First-principles data

r2SCAN predicts that orthorhombic Y2NiIrZn (Imm2, #44) has an elastic stiffness constant C44 of 20.4 GPa, an elastic stiffness constant C55 of 53.6 GPa and an elastic stiffness constant C66 of 28.7 GPa.

r2SCAN predicts that orthorhombic La4MgZn3 (Pmmm, #47) has a La 5d projected DOS at the Fermi level (states/eV per La atom) of 1.56, a La 4f projected DOS at the Fermi level (states/eV per La atom) of 0.14 and a Zn 3d projected DOS at the Fermi level (states/eV per Zn atom) of 0.020.

r2SCAN gives orthorhombic LiTa6C6F2 (Pmma, #51) a calculated energy band gap of 0.00 eV.

r2SCAN predicts that Eu2Ru2O7 (Fd-3m) has a Eu 5d projected DOS at the Fermi level (states/eV per Eu atom) of 0.056, a Eu 4f projected DOS at the Fermi level (states/eV per Eu atom) of 3.07, a Ru 4d projected DOS at the Fermi level (states/eV per Ru atom) of 1.43 and an O 2p projected DOS at the Fermi level (states/eV per O atom) of 0.22.

r2SCAN gives tetragonal Sr2H2Po (I4/mmm, #139) a n(H 1s) per atom summed over filled states of 1.6, a centre of gravity of the occupied H 1s states with respect to the top of the valence band of -2.78 eV, a n(Po 6p) per atom summed over filled states of 5.4 and a centre of gravity of the occupied Po 6p states with respect to the top of the valence band of -1.47 eV.

r2SCAN gives tetragonal LaMnNiSi2 (I-4m2, #119) a magnetisation μ0M of 0.54 T and a spin polarization at the Fermi level of 10 %.

SG4 predicts that tetragonal CdPbAs2 (I-42d, #122) has an average volume per atom of 29.4 Å3/atom.

r2SCAN gives tetragonal Fr2AsCl5 (I4mm, #107) a r²SCAN energy gap without spin-orbit interaction of 3.40 eV.

r2SCAN predicts that orthorhombic Lu2ZrO5 (Cmcm, #63) has an elastic stiffness constant C44 of 71.3 GPa, an elastic stiffness constant C55 of 75.2 GPa and an elastic stiffness constant C66 of 21.4 GPa.

DD-RSH-CAM predicts that the point defect Mg_{i} in B-Ta2O5 (C2/c, #15) (remark: further charges may be stable) has an E_ZPL (hole capture, initial charge +1) of 4.99 eV, an E_rel (h⁺ capture at q = +1) of 0.78 eV, an average phonon energy ⟨ħω⟩ for hole trapping at a defect of charge +1 of 92 meV, a Huang–Rhys factor S (lower bound, hole capture, q = +1) of 8.5, a classical hole capture barrier (q = +1) of 5.69 eV and a free-to-bound emission peak (radiative hole capture, initial q = +1) of 4.21 eV.

r2SCAN with spin–orbit coupling gives monoclinic Sr2GaGeP (P21/m, #11) (remark: The undoped crystal's own electrons and holes change the coefficient by 10 μV/K or more up to 10¹⁸ per cm³ at 300 K, up to 10¹⁹ at 600 K and up to 10²⁰ at 900 K, and the second set's often at heavier doping and lower temperature too. Those values hang on the gap, and on giving electrons and holes the same relaxation time. r2SCAN usually makes a gap too narrow. HSE06 gives these bands a gap of 0.39 eV) an intrinsic thermopower at 300 K of 87 μV/K, an intrinsic thermopower at 600 K of 56 μV/K and an intrinsic thermopower at 900 K of 44 μV/K.

r2SCAN with HSE06 band edges gives the point defect Nb_{Ti} in RTP (RbTiO(PO4)) (Wyckoff position 4a (0.13, 0.5, 0.57)) an E_ZPL (hole capture, initial charge 0) of 3.98 eV, an E_rel (h⁺ capture at q = 0) of 0.60 eV, an average phonon energy ⟨ħω⟩ for hole trapping at a defect of charge 0 of 91 meV, a Huang–Rhys factor S (lower bound, hole capture, q = 0) of 6.5, a classical hole capture barrier (q = 0) of 4.78 eV and a free-to-bound emission peak (radiative hole capture, initial q = 0) of 3.38 eV.

PBEsol predicts that cubic perovskite BaMoO3 (under uniaxial strain of -2% in the [111] direction) has an average volume per atom of 12.8 Å3/atom.

r2SCAN gives monoclinic Y3Mg2In4 (C2/m, #12) a CIE L* of 76, a CIELAB a* of 0.00, a CIELAB b* of 2 and a colour coordinate C* (CIELAB) of 2.

HSE06 with spin–orbit coupling predicts that p-type carriers in tetragonal BaZnAsF (P4/nmm, #129) has a Seebeck coefficient (1e+18 cm⁻³ doping, 600 K) of 592 μV/K, a Seebeck coefficient (1e+19 cm⁻³ doping, 600 K) of 396 μV/K, a Seebeck coefficient (1e+20 cm⁻³ doping, 600 K) of 212 μV/K and a Seebeck coefficient (1e+21 cm⁻³ doping, 600 K) of 77 μV/K.

r2SCAN gives the (100) facet of zircon ScVO4 a VBM depth below vacuum of 7.88 eV.

r2SCAN gives orthorhombic AgAuZn14 (Amm2, #38) a Fermi-level density of states of 0.19 per eV per atom.

r2SCAN+rVV10 predicts that orthorhombic Cs2ZnTe2 (Ibam, #72) has an average Bader charge of Cs of 0.76 e, an average Bader charge of Zn of 0.56 e and an average Bader charge of Te of -1.04 e.

PBEsol+DMFT predicts that monoclinic Ca2NbN3 (C2/c, #15) ((010) in-plane biaxial strain of -3%, no out-of-plane cell relaxation) has a largest lasting magnetic moment of any d shell in the paramagnetic regime of 0.000 μB and a largest instantaneous d-electron local moment of 1.580 μB.

r2SCAN predicts that monoclinic Hf4Fe2In3Sn2 (P2/m, #10) has a largest spin magnetic moment in an atom-centered sphere of 1.58 μB.

r2SCAN with HSE06 band edges predicts that MgEr on AlN(0001) (remark: this method failed its lab check; 4f levels left out) has a φBn of 3.03 eV and a φBp of 2.58 eV.

r2SCAN gives trigonal BaZnAsH (P3m1, #156) an energy above hull (E_hull) of 0.0 meV atom⁻¹, an E_coh of 3.05 eV atom⁻¹ and a volumetric mass density of 5.60 g/cm^3.

r2SCAN+rVV10 gives orthorhombic Ba5In4Te4S7 (Imm2, #44) (remark: without LO-TO splitting) an ω_max(Γ) of 351 cm-1.

r2SCAN+rVV10 gives amorphous Al70Si22Sr8 oxide (remark: a learned potential made the glass) a gravimetric density of 2.978 g/cm^3, a modulus of elasticity of 104.081 GPa, an average number of nearest neighbors per cation of 4.458, an average nearest-neighbor bond length of 1.863 angstrom and a ΔEf of -3.163 eV atom⁻¹.

r2SCAN gives Ta4NbW3 (Pmmm) an average Bader volume of Ta of 15.6 Å³, an average Bader volume of Nb of 16.1 Å³ and an average Bader volume of W of 19.4 Å³.

r2SCAN gives crystalline HfN/HfSiO4, interfacial oxygen 4.5 nm⁻² (remark: a learned potential made the glass; this method failed its lab check) a WF_eff of 4.128 eV.

r2SCAN with spin–orbit coupling gives Ni2In-type MnCoSi (P63/mmc, #194) a μ_orb of Co (spins ∥ a) of 0.031 μB.

HSE06 with spin–orbit coupling predicts that p-type carriers in tetragonal Ba2HfTiO6 (P4mm, #99) has a max. power factor/τ (T = 300 K) of 13 ×10¹⁰ W/(m K² s), a max. power factor/τ (T = 600 K) of 30 ×10¹⁰ W/(m K² s) and a max. power factor/τ (T = 900 K) of 54 ×10¹⁰ W/(m K² s).

r2SCAN+U gives orthorhombic RaGd2CoO5 (Immm, #71) a magnetic moment per atom of 0.00 Bohr magnetons per atom.

r2SCAN+rVV10 with HSE06 band edges gives the point defect Hf_{i} in monoclinic Hf2TeS6 (C2/m, #12) (in the growth environment that most promotes this defect) (remark: further charges may be stable) a formation energy in the +4 charge state with the Fermi level at the valence band maximum of -3.71 eV, a formation energy in the +3 charge state with the Fermi level at the valence band maximum of -2.07 eV, a formation energy in the +2 charge state with the Fermi level at the valence band maximum of -0.38 eV, a formation energy in the +1 charge state with the Fermi level at the valence band maximum of 1.35 eV and a formation energy in the 0 charge state with the Fermi level at the valence band maximum of 3.10 eV.

r2SCAN+rVV10 gives tetragonal Cs2TlLaO4 (I-4, #82) a first-neighbor distance r(Tl–O) of 2.16 angstrom, a first-neighbor distance r(La–O) of 2.27 angstrom and a first-neighbor distance r(Cs–O) of 3.00 angstrom.

r2SCAN with HSE06 band edges predicts that the point defect Cr_{Ti} in monoclinic Ba2TiO4 (P21/c, #14) (in the growth environment that most promotes this defect) (remark: Its formation energy is below zero at every Fermi level, so either the crystal takes up this defect in bulk, or a competing phase that would limit it isn't listed) has a formation energy in the -4 charge state with the Fermi level at the valence band maximum of 20.48 eV.